First-principles data

| Formula | Symmetry | Case | Method | Electronic density of states near the Fermi level (within about 0.2 eV) [states/eV per atom] |
|---|---|---|---|---|
| tetragonal La₂Rh₄NiPdB₂ | I4/mmm | -3% axial strain in the [001] direction | SCAN+rVV10 | 0.131 |
| orthorhombic LaZrAgN (lanthanum zirconium silver nitride) | Cmcm | - | PBEsol | 0.653 |
| rhombohedral CdGaBiSe (cadmium gallium bismuth selenide) | R3m | - | MS2 | 0.030 |
| tetragonal YZnSn₂ intermetallic | P4/nmm | under uniaxial strain of +3.6% in the [100] direction, other dimensions fixed | vdW-DF2 | 0.432 |